Calculated properties

Within r2SCAN meta-GGA, orthorhombic Sr<sub>2</sub>InSi<sub>2</sub> (Cmmm) is found to have an ε<sub>2</sub>^inter(0.5 eV) of 9.8, an ε<sub>2</sub>^inter(0.75 eV) of 9.0, an ε<sub>2</sub>^inter(1 eV) of 13, an ε<sub>2</sub>^inter(1.25 eV) of 14, an ε<sub>2</sub>^inter(1.5 eV) of 15 and an ε<sub>2</sub>^inter(2 eV) of 13. Within r2SCAN+rVV10, tetragonal ordered ZnTe<sub>0.5</sub>Se<sub>0.5</sub> (P-4m2) is found to have a mean atomic volume of 25 Å³/atom. Sr3CuO4F (P4/mbm) was studied in r2SCAN+U, where its bulk modulus K equals 99 GPa. orthorhombic SrPd<sub>4</sub>Si (Pmma) was studied in r2SCAN meta-GGA, where its perceptual lightness L* equals 80, its CIELAB a* (+ red, − green) equals -1, its b* coordinate in CIELAB colour space equals 5 and its chroma C* equals 5.